Simulation summary

1. Ac2Au4ZnSi3 (P-4m2): r²SCAN ΔE_hull 0.0 meV per atom, cohesive energy 4.28 eV per atom, DOS at EF 0.37 per eV per atom, unrenormalised electronic heat capacity coefficient 8.6 mJ/(mol K²), density 11.11 g/cm3, formation energy with SOC -0.687 eV per atom
2. SrY3Se4 (Cmmm): r2SCAN+rVV10 ΔE_hull 31 meV per atom, cohesive energy 5.32 eV per atom, DOS at EF 0.43 per eV per atom, unrenormalised electronic heat capacity coefficient 8.16 mJ/(mol K²), density 5.58 g/cm3